Calculated properties

derived from HSE06, and from the study of self-trapping (r²SCAN, with the carrier's self-interaction removed), with any spin-orbit correction run on NaAg2Al3F12 (Cmcm, #63) finished: calculated Eg (incl. any SOC shift) − STH level depth = 1.44 eV
derived from HSE06, and from the study of self-trapping (r²SCAN+rVV10, with the carrier's self-interaction removed), with any spin-orbit correction run on K2TeO3 (P-3, #147) finished: calculated Eg (incl. any SOC shift) − STH level depth = 3.03 eV
derived from HSE06, and from the study of self-trapping (r²SCAN, with the carrier's self-interaction removed), with any spin-orbit correction run on RbNaGe2O5 (P2_1, #4) finished: calculated Eg (incl. any SOC shift) − STH level depth = 2.31 eV
derived from HSE06, and from the study of self-trapping (r²SCAN, with the carrier's self-interaction removed), with any spin-orbit correction run on Zn2Ta2NF11 (I4/mmm) finished: calculated Eg (incl. any SOC shift) − STH level depth = 2.02 eV
derived from HSE06, and from the study of self-trapping (r²SCAN, with the carrier's self-interaction removed), with any spin-orbit correction run on CsGa4O(OH)3F8 (P1) finished: calculated Eg (incl. any SOC shift) − STH level depth = 1.77 eV